dielectric-dependent PBE0 gives the amorphous Hf<sub>0.7</sub>Y<sub>0.3</sub>O<sub>1.13</sub>N<sub>0.48</sub>/single-layer WSe<sub>2</sub> interface (remark: a learned potential made the glass; this method failed its lab check) a theoretical insulator gap of 4.226 eV.
dielectric-dependent PBE0 predicts that the amorphous Sc<sub>0.9</sub>Mg<sub>0.1</sub>O<sub>1.45</sub>/GaN interface (remark: a learned potential made the glass) has a theoretical insulator gap of 5.967 eV.